Calculations on CdZnNBr [R3m] with PET-OMat-S+D3(BJ) (machine-learned potential) yield a cell volume V (hexagonal axes, 12 atoms) of 199.5 Å³. Calculations on scandium indium nitride (ScIn3N4) [No. 156] with PET-MAD-S 1.6 (machine-learned potential) yield a cell volume V of 122.4 Å³ and a number of formula units Z of 1. With HSE06, we obtain for rubidium sodium cerium oxide (Rb2Na2CeO4) [No. 12] a cell volume V of 337.1 Å³ and a number of atoms in the cell of 18. Calculations on hafnium monosilicide (HfSi) [No. 63] with LDA yield a cell volume V of 130.5 Å³ and a number of formula units Z of 4. Calculations on La8RhIr5 intermetallic [No. 82] with r²SCAN yield a cell volume V of 726.6 Å³ and a number of atoms in the cell of 28. Calculations on SnI2Cl6 [C2/m] with optB86b-vdW yield a cell volume V (18 atoms) of 570.8 Å³ and a volume per atom of 31.71 Å³. With r²SCAN, we obtain for SrLaH5 [I41md] a cell volume V of 366.5 Å³, a number of formula units Z of 4 and a volume per atom of 13.09 Å³. With PET-OMat-S (machine-learned potential), we obtain for GeSi2 [No. 156] a cell volume V (12 atoms) of 256.8 Å³. Calculations on scandium zirconium oxide (ScZr3O) [No. 221] with LAK yield a cell volume V of 98.94 Å³ and a number of formula units Z of 1. With r²SCAN, we obtain for La2SbH3 [No. 12] a cell volume V (Z = 4) of 452.4 Å³. Calculations on aluminum zirconium nitride (AlZr4N3) [No. 194] with r²SCAN yield a cell volume V (16 atoms) of 227.4 Å³. With r2SCAN+rVV10, we obtain for magnesium mercury selenide (Mg3HgSe4) [No. 215] a cell volume V of 213.8 Å³ and a number of formula units Z of 1. Calculations on protoenstatite (magnesium metasilicate) with MACE-MPA-0 (machine-learned potential) yield a cell volume V of 446.9 Å³ and a number of atoms in the cell of 40. With r2SCAN+rVV10, we obtain for C8H7N3 [No. 14] a cell volume V (Z = 4) of 660.2 Å³. With LDA, we obtain for zinc-blende gallium(III) antimonide [No. 216] a cell volume V of 222.1 Å³ and a number of formula units Z of 4. Calculations on lithium lead silicide (Li7PbSi2) [No. 65] with PBEsol yield a cell volume V (Z = 2) of 310.8 Å³ and a volume per atom of 15.54 Å³. With PBE, we obtain for K2NiAs2 [Cmcm] a cell volume V of 526.2 Å³, a number of atoms in the cell of 20 and a volume per atom of 26.31 Å³. With LDA, we obtain for B5AlN5P [No. 156] a cell volume V of 88.27 Å³ and a number of formula units Z of 1. Calculations on HfNb4BC4 [R-3m] with r²SCAN yield a cell volume V (hexagonal axes) of 350.1 Å³ and a number of formula units Z of 3. Calculations on Fr5CuSb2 [R-3m] with r2SCAN+rVV10 yield a cell volume V (hexagonal axes, Z = 3) of 1092 Å³ and a volume per atom of 45.49 Å³. With r2SCAN+D3(BJ)-ATM, we obtain for Cd2Cu4SiGeS8 [No. 6] a cell volume V of 307.4 Å³, a number of formula units Z of 1 and a volume per atom of 19.21 Å³. Calculations on Mn2AlGa intermetallic [No. 123] with LDA (remark: doubtful: it relaxed to a cell whose proportions differ from the given one's by over 8%) yield a cell volume V of 48.92 Å³ and a number of formula units Z of 1. Calculations on SbNbO4 [No. 14] with PBEsol yield a cell volume V of 323.4 Å³, a number of formula units Z of 4 and a volume per atom of 13.47 Å³. With r2SCAN+rVV10, we obtain for iron vanadium telluride (FeVTe3) [No. 11] a cell volume V of 258.6 Å³ and a number of formula units Z of 2.